First-principles data

## MgSe₂ [Pnnm, #58]
r2SCAN+rVV10 results
shear modulus: 28 GPa
Young's modulus: 72 GPa

## Y3TaS7 [Cmcm]
r2SCAN+D3(BJ) results
remark: doubtful
mean electronic relative permittivity: 8.682
long-wavelength refractive index (mean over directions): 2.947

## LiMo₂O₄ [Imma, #74]
PBEsol+DMFT at 600 K results
share of one kind of magnetic ion in the states at the poorer edge of the gap by DMFT: 0.00 %

## Ca₂PtAg [Fm3̄m, #225]
DFT-r2SCAN results
colour CIELAB (L*): 83
colour CIELAB (a*): 0.00
colour CIELAB (b*): 19
colour CIELAB (C*): 19

## K₂Na₄Be₂O₅ [P4₂/mnm, #136], V_Be
r2SCAN with HSE06 band edges results
unpaired electrons (charge +2): 0.00
unpaired electrons (charge +1): 1
unpaired electrons (charge 0): 0.00
unpaired electrons (charge -1): 1
unpaired electrons (charge -2): 0.00

## Sc6Cu5Al [Cmmm]
DFT-r2SCAN results
electrons per atom (filled shells, Sc 3d): 1.9
band centre from the Fermi level (filled shells, Sc 3d): -1.88 eV
electrons per atom (filled shells, Cu 3d): 9.7
band centre from the Fermi level (filled shells, Cu 3d): -3.34 eV
electrons per atom (filled shells, Al 3p): 2.9
band centre from the Fermi level (filled shells, Al 3p): -2.26 eV

## Pb6Bi3IBr2 [C2/m]
DFT-PBEsol results
lowest optical phonon at the zone centre (negative if imaginary): 17.79 cm⁻¹

## HfZr₂N₄ [Cmcm, #63], (001) surface
r2SCAN+rVV10 results
surface energy: 1.6 J/m2